According to SevenNet-0 (machine-learned potential), Ta2NbRu (Fm-3m, no. 225) has a volume of the unit cell of 270.8 Å³, a number of atoms in the cell of 16 and a volume per atom of 16.93 Å³. At the PBE+D3(BJ) level, ordered GaSe0.625S0.375 (Cm, no. 8) shows a volume of the unit cell of 750.8 Å³ and a number of atoms in the cell of 32. According to DFT (r2SCAN), Yb4Al6PoO12 (I-43m, no. 217) has a volume of the unit cell (46 atoms) of 776.0 Å³ and a volume per atom of 16.87 Å³. According to DFT (PBEsol), TiCO4 (P63mc, no. 186) has a volume of the unit cell of 195.5 Å³ and a number of atoms in the cell of 12. According to DFT (r2SCAN), Be2Sn2AsP3 (C2, no. 5) has a volume of the unit cell of 327.0 Å³ and a number of atoms in the cell of 16. According to DFT (r2SCAN), Sc2Mg3Al3 (P-6m2) has a volume of the unit cell (Z = 1) of 155.9 Å³. According to PET-OMat-S (machine-learned potential), CdCl2 (Pnnm, no. 58) has a volume of the unit cell of 156.8 Å³ and a number of atoms in the cell of 6. According to DFT (PBEsol), La8In6AlTl (Fmm2, no. 42) has a volume of the unit cell (64 atoms) of 2002 Å³.